First-principles data

Formula, Space group, Theory, Remark, Result
C9H16CuN2O7, No. 2, r2SCAN+rVV10, -, energy above the convex hull 135 meV atom⁻¹; atomization energy per atom 4.57 eV/atom; theoretical density 1.76 g/cc
Rb2GdTbS4, P-3m1, r2SCAN+rVV10, 4f levels left out, energy above the convex hull 1 meV atom⁻¹; theoretical density 4.67 g/cc; net magnetic moment excluding Tb 4f moments 0.00 μB per formula unit
gold indium chloride AuInCl4, No. 82, r2SCAN+rVV10, -, energy above the convex hull 203 meV atom⁻¹; atomization energy per atom 2.83 eV/atom; theoretical density 4.62 g/cc; DFT+SOC formation energy -0.861 eV/atom
TlAlSiO4, Pnma, r²SCAN, -, energy above the convex hull 0.0 meV atom⁻¹; atomization energy per atom 5.81 eV/atom; theoretical density 5.10 g/cc; DFT+SOC formation energy -2.686 eV/atom
cadmium beryllium telluride Cd4BeTe5, No. 82, r2SCAN+rVV10, -, energy above the convex hull 11 meV atom⁻¹; atomization energy per atom 2.67 eV/atom; theoretical density 5.75 g/cc; DFT+SOC formation energy -0.486 eV/atom
Tl3Y2USe6, C2/m, r2SCAN+rVV10, -, energy above the convex hull 8 meV atom⁻¹; atomization energy per atom 4.63 eV/atom; theoretical density 7.14 g/cc; DFT+SOC formation energy -1.420 eV/atom
CoIrBi6 intermetallic, No. 12, r2SCAN+rVV10, -, energy above the convex hull 65 meV atom⁻¹; atomization energy per atom 3.44 eV/atom; density of states at the Fermi level 0.04 per eV per atom; theoretical density 11.45 g/cc; DFT+SOC formation energy 0.099 eV/atom
NaFeZr2F11, C2/m, r2SCAN+U, -, energy above the convex hull 3 meV atom⁻¹; theoretical density 3.60 g/cc